DFT results

compound & symmetry & theory & remark & result \\
\hline
Y5AgBi3 & P63/mcm & r2SCAN & - & magnetic moment per formula unit 1.8 μB \\
InCrO2 & R-3m & PBEsol & other calculations of this phase find no net moment & net magnetic moment 2.87 μB per formula unit \\
TlAgSe$_{2}$ & P-31m & r2SCAN+D3 & - & net moment 0.00 μB/formula unit \\
CrGeO$_{3}$ & R-3 & PBEsol & doubtful: it relaxed to a cell whose proportions differ from the given one's by over 8% & magnetic moment per formula unit 0.00 μB \\